1. CuMg5O6 (#12): r²SCAN isochoric specific heat at 298 K 0.804 J/(g K)
2. hexagonal Cs2NaFeF6 (R-3m): r2SCAN+U isochoric specific heat at 298 K 0.486 J/(g K)
3. LaYIn2Se4 (#10): r2SCAN+rVV10 isochoric specific heat at 298 K 0.252 J/(g K)
4. TlCuAsO4 (#15): r²SCAN isochoric specific heat at 298 K 0.331 J/(g K)
5. SrSnF6 (#148): r²SCAN isochoric specific heat at 298 K 0.532 J/(g K)
6. CaAl2O4 (P63): r²SCAN isochoric specific heat at 298 K 0.757 J/(g K)
7. Ca2Pt3O8 (#166): r²SCAN isochoric specific heat at 298 K 0.302 J/(g K)
8. Ca2BiInO6 (#148): r²SCAN isochoric specific heat at 298 K 0.407 J/(g K)
9. La2MgS4 (Pnma): r2SCAN+rVV10 isochoric specific heat at 298 K 0.374 J/(g K)
10. Y4TiSi2O9F6 (#63): r²SCAN isochoric specific heat at 298 K 0.572 J/(g K)
11. BiTeI (#156): r2SCAN+rVV10 isochoric specific heat at 298 K 0.159 J/(g K)
12. Ag3Cu3P2S8 (#1): r²SCAN isochoric specific heat at 298 K 0.428 J/(g K)
13. K2P2O5F2 (C2/c): r²SCAN isochoric specific heat at 298 K 0.751 J/(g K)
14. normal spinel Mg2SnO4 (#227): r²SCAN isochoric specific heat at 298 K 0.558 J/(g K)
15. BaSnF4 (#129): r2SCAN+rVV10 isochoric specific heat at 298 K 0.411 J/(g K)
16. HgGa4As4S (#160): r²SCAN isochoric specific heat at 298 K 0.286 J/(g K)
17. AgCu4F7 (#44): r²SCAN isochoric specific heat at 298 K 0.533 J/(g K)
18. NiB2S4O16 (#15): r2SCAN+U isochoric specific heat at 298 K 0.710 J/(g K)
19. Ca4AsPO (#107): r²SCAN isochoric specific heat at 298 K 0.563 J/(g K)
20. Li4NH (#88): r²SCAN isochoric specific heat at 298 K 2.31 J/(g K)
21. CuCdAlTe3 (Cm): r2SCAN+rVV10 isochoric specific heat at 298 K 0.243 J/(g K)
22. VCoSi (F-43m): r²SCAN isochoric specific heat at 298 K 0.456 J/(g K)
23. Y3MnInS7 (#173): r²SCAN isochoric specific heat at 298 K 0.417 J/(g K)
24. MgP6N12H4 (#64): r²SCAN isochoric specific heat at 298 K 0.736 J/(g K)
25. KSn(C2O4)F (#14): r2SCAN+rVV10 isochoric specific heat at 298 K 0.584 J/(g K)
26. CuIn4AlSe8 (P-42m): r2SCAN+rVV10 isochoric specific heat at 298 K 0.280 J/(g K)
27. CaGaB3O7 (#67): r²SCAN isochoric specific heat at 298 K 0.669 J/(g K)
28. Sr3Ca3TiS8 (#166): r2SCAN+rVV10 isochoric specific heat at 298 K 0.503 J/(g K)
29. C4H4BrCsN2O3 (#14): r2SCAN+rVV10 isochoric specific heat at 298 K 0.530 J/(g K)
30. Ca3Ga4O9 (#35): r²SCAN isochoric specific heat at 298 K 0.565 J/(g K)
31. YZrO3 (#5): r²SCAN isochoric specific heat at 298 K 0.438 J/(g K)
32. ZnBe3Te4 (#215): r²SCAN isochoric specific heat at 298 K 0.288 J/(g K)